First-principles data

We ran r2SCAN with independent particles and HSE06's gap, where absorption reaches 1 per μm on ThTi2O6 (C2/c) (gap: HSE06, wavelength: 589, thickness: 500) (remark: by direct transitions alone, 0.15 eV above the indirect gap) and found that its absorption onset (α = 1 μm⁻¹) is 5.12 eV.